## Sr2CaUO6 (P21/c), electrons
HSE06 + SOC results
remark: The electrons are so heavy that they may hop rather than move in bands, which the calculation assumes
thermoelectric power (TEP) at room temperature with doping of 1e+18 per cubic centimetre: -789 uV/K
thermoelectric power (TEP) at room temperature with doping of 1e+19 per cubic centimetre: -590 uV/K
thermoelectric power (TEP) at room temperature with doping of 1e+20 per cubic centimetre: -392 uV/K
thermoelectric power (TEP) at room temperature with doping of 1e+21 per cubic centimetre: -190 uV/K

## monoclinic InAlF4 (C2/c, monoclinic), holes
r²SCAN + SOC results
thermoelectric power (TEP) at room temperature with doping of 1e+18 per cubic centimetre: 596 uV/K
thermoelectric power (TEP) at room temperature with doping of 1e+19 per cubic centimetre: 398 uV/K
thermoelectric power (TEP) at room temperature with doping of 1e+20 per cubic centimetre: 201 uV/K
thermoelectric power (TEP) at room temperature with doping of 1e+21 per cubic centimetre: 41 uV/K

## olivine-type Mg2SiS4, holes
r²SCAN + SOC results
thermoelectric power (TEP) at room temperature with doping of 1e+18 per cubic centimetre: 505 uV/K
thermoelectric power (TEP) at room temperature with doping of 1e+19 per cubic centimetre: 309 uV/K
thermoelectric power (TEP) at room temperature with doping of 1e+20 per cubic centimetre: 134 uV/K
thermoelectric power (TEP) at room temperature with doping of 1e+21 per cubic centimetre: 51 uV/K

## orthorhombic InGa2N3 (Cmc2_1, orthorhombic), n-type carriers
HSE06 + SOC results
thermoelectric power (TEP) at room temperature with doping of 1e+18 per cubic centimetre: -265 uV/K
thermoelectric power (TEP) at room temperature with doping of 1e+19 per cubic centimetre: -101 uV/K
thermoelectric power (TEP) at room temperature with doping of 1e+20 per cubic centimetre: -26 uV/K

## monoclinic Li5TaO5 (C2/c, monoclinic), n-type carriers
HSE06 + SOC results
thermoelectric power (TEP) at room temperature with doping of 1e+18 per cubic centimetre: -457 uV/K
thermoelectric power (TEP) at room temperature with doping of 1e+19 per cubic centimetre: -262 uV/K
thermoelectric power (TEP) at room temperature with doping of 1e+20 per cubic centimetre: -98 uV/K
thermoelectric power (TEP) at room temperature with doping of 1e+21 per cubic centimetre: -22 uV/K

## Cu2ScInO4 (P-3m1), electrons
r²SCAN + SOC results
remark: The undoped crystal's own electrons and holes change the coefficient by 10 μV/K or more up to 10¹⁸ per cm³ at 900 K, and the second set's often at heavier doping and lower temperature too. Those values hang on the gap, and on giving electrons and holes the same relaxation time. r2SCAN usually makes a gap too narrow. HSE06 gives these bands a gap of 2.10 eV
thermoelectric power (TEP) at room temperature with doping of 1e+18 per cubic centimetre: -418 uV/K
thermoelectric power (TEP) at room temperature with doping of 1e+19 per cubic centimetre: -226 uV/K
thermoelectric power (TEP) at room temperature with doping of 1e+20 per cubic centimetre: -80 uV/K

## monoclinic Zn2Sn2AsP3 (C2, monoclinic), n-type carriers
r²SCAN + SOC results
thermoelectric power (TEP) at room temperature with doping of 1e+18 per cubic centimetre: -184 uV/K
thermoelectric power (TEP) at room temperature with doping of 1e+19 per cubic centimetre: -67 uV/K
thermoelectric power (TEP) at room temperature with doping of 1e+20 per cubic centimetre: -90 uV/K

## orthorhombic AuInGeS3 (Cmcm, orthorhombic), n-type carriers
HSE06 + SOC results
thermoelectric power (TEP) at room temperature with doping of 1e+18 per cubic centimetre: -361 uV/K
thermoelectric power (TEP) at room temperature with doping of 1e+19 per cubic centimetre: -188 uV/K
thermoelectric power (TEP) at room temperature with doping of 1e+20 per cubic centimetre: -84 uV/K

## trigonal CaVSbO6 (P-31c, trigonal), n-type carriers
r²SCAN + SOC results
thermoelectric power (TEP) at room temperature with doping of 1e+18 per cubic centimetre: -586 uV/K
thermoelectric power (TEP) at room temperature with doping of 1e+19 per cubic centimetre: -389 uV/K
thermoelectric power (TEP) at room temperature with doping of 1e+20 per cubic centimetre: -202 uV/K
thermoelectric power (TEP) at room temperature with doping of 1e+21 per cubic centimetre: -49 uV/K

## monoclinic BaAgBiTe3 (P2_1/m, monoclinic), holes
HSE06 + SOC results
thermoelectric power (TEP) at room temperature with doping of 1e+18 per cubic centimetre: 566 uV/K
thermoelectric power (TEP) at room temperature with doping of 1e+19 per cubic centimetre: 368 uV/K
thermoelectric power (TEP) at room temperature with doping of 1e+20 per cubic centimetre: 176 uV/K

## NaSr3BiO6 (R-3c), holes
r²SCAN + SOC results
thermoelectric power (TEP) at room temperature with doping of 1e+18 per cubic centimetre: 722 uV/K
thermoelectric power (TEP) at room temperature with doping of 1e+19 per cubic centimetre: 523 uV/K
thermoelectric power (TEP) at room temperature with doping of 1e+20 per cubic centimetre: 327 uV/K
thermoelectric power (TEP) at room temperature with doping of 1e+21 per cubic centimetre: 146 uV/K

## β-ZnP2 (P21/c), electrons
r²SCAN + SOC results
remark: The undoped crystal's own electrons and holes change the coefficient by 10 μV/K or more up to 10¹⁸ per cm³ at 900 K, and the second set's often at heavier doping and lower temperature too. Those values hang on the gap, and on giving electrons and holes the same relaxation time. r2SCAN usually makes a gap too narrow. HSE06 gives these bands a gap of 1.45 eV
thermoelectric power (TEP) at room temperature with doping of 1e+18 per cubic centimetre: -442 uV/K
thermoelectric power (TEP) at room temperature with doping of 1e+19 per cubic centimetre: -262 uV/K
thermoelectric power (TEP) at room temperature with doping of 1e+20 per cubic centimetre: -154 uV/K
thermoelectric power (TEP) at room temperature with doping of 1e+21 per cubic centimetre: -45 uV/K